We ran r2SCAN+U on Li5Mn7O16 (R3) and found that its unit cell volume (hexagonal axes) is 1625 Å³ and its number of atoms in the cell is 168. We ran PBE on lead metaniobate (PbNb2O6) (R3) and found that its unit cell volume (hexagonal axes, Z = 9) is 1158 Å³. When RbNa2BO3 (Pmmn) is calculated with r2SCAN+rVV10, the unit cell volume is 256.5 Å³ and the number of atoms in the cell is 14. We ran PBEsol on AgGaCl3Br (P1) and found that its unit cell volume is 177.2 Å³, its number of atoms in the cell is 6 and its volume per atom is 29.54 Å³.